At the PET-MAD-S 1.6 (machine-learned potential) level, fergusonite LuNbO4 (space group #15) shows a volume of 12 Å³/atom. According to r²SCAN, La5Co2Cu (space group I4/mcm) has a per-atom electron population of the occupied La(5d) states of 2.4, a centroid of the occupied La 5d PDOS (EF = 0) of -1.57 eV, a per-atom electron population of the occupied La(4f) states of 0.2, a centroid of the occupied La 4f PDOS (EF = 0) of -1.15 eV, a per-atom electron population of the occupied Co(3d) states of 7.9 and a centroid of the occupied Co 3d PDOS (EF = 0) of -1.68 eV. At the vdW-DF3-opt2 level, Mg2YZn4 (space group #139) shows a DOS within ~0.2 eV of EF of 0.379 states/eV per atom. At the r2SCAN+rVV10 level, NiCu6 (space group #12) (+1.5% strain applied along the [010] axis) shows a volume of 11 Å³/atom. At the r²SCAN level, Sr3MgNb2O9 (space group P-3m1) shows a size of the Nb NMR quadrupolar coupling CQ of 8.19 MHz and a frequency of the uppermost Nb NQR line of 1.36 MHz. At the r2SCAN+rVV10 level, ZnInSb2 (space group #122) shows a volume of 31 Å³/atom. At the RPBE level, the (0001) surface of 1T-TaSe2 (space group P-3m1) (slab: large) shows a ΔE_O (RPBE) of 3.04 eV, an adsorption energy of OOH calculated with the RPBE functional of 4.94 eV and an E_ads(O) − E_ads(OOH) (RPBE) of -1.90 eV. According to PBEsol, 87R-SiC (space group #160) (-1.2% biaxial strain parallel to (11-20)) has a total energy per atom referenced to zero strain of 5.154 meV atom⁻¹ and an average of the two in-plane principal stresses (tension taken as positive) of -6.747 GPa.